First-principles data

crystal & symmetry & functional & remark & bulk over shear modulus & longitudinal sound speed [km/s] & transverse sound speed [km/s] & mean sound speed [km/s] & Debye temperature [K] & minimum lattice thermal conductivity [W/(m K)] \\
\hline
NaFe(SO4)F·2H2O & P2_1/m & r²SCAN+U & - & 2.51 & 5.04 & 2.57 & 2.88 & 398 & 1.2 \\
Sc3Co2IrSn3 & P-62m & DFT (r2SCAN) & metallic, and in good metals electrons carry most of the heat & 2.02 & 4.75 & 2.59 & 2.89 & 326 & 0.79 \\
C2H6BaN4O5 & P2_1/c & r²SCAN+rVV10 & - & 2.74 & 4.26 & 2.11 & 2.37 & 324 & 1.0 \\
Zn2SnGeN4 & Pmn21 & DFT (r2SCAN) & - & 2.00 & 6.65 & 3.65 & 4.06 & 524 & 1.5 \\
Sc4Co3In & P4/mmm & DFT (r2SCAN) & metallic, and in good metals electrons carry most of the heat & 1.49 & 5.53 & 3.29 & 3.64 & 419 & 1.0 \\
β-TiFeH & Pmma & DFT (r2SCAN) & metallic, and in good metals electrons carry most of the heat & 1.51 & 6.51 & 3.86 & 4.28 & 596 & 1.7 \\
inverse Heusler TiFe2Co & - & DFT (r2SCAN) & metallic, and in good metals electrons carry most of the heat & 1.84 & 6.15 & 3.45 & 3.84 & 496 & 1.4 \\
HfTa2Nb3 & P4/mmm & DFT (r2SCAN) & metallic, and in good metals electrons carry most of the heat & 4.05 & 4.20 & 1.81 & 2.05 & 230 & 0.62 \\
ZrCu2Ga2 & I4/mmm & DFT (r2SCAN) & metallic, and in good metals electrons carry most of the heat & 2.56 & 5.08 & 2.58 & 2.89 & 346 & 0.92 \\
Cu3NbSeS3 & R3m & DFT (r2SCAN) & - & 1.56 & 4.17 & 2.45 & 2.72 & 293 & 0.66 \\
Zr4C2ON & P2/m & DFT (r2SCAN) & metallic, and in good metals electrons carry most of the heat & 1.50 & 7.93 & 4.71 & 5.22 & 667 & 1.8 \\
Ag5Bi2O6 & P-31m & DFT (r2SCAN) & metallic, and in good metals electrons carry most of the heat & 8.00 & 3.73 & 1.22 & 1.39 & 165 & 0.54 \\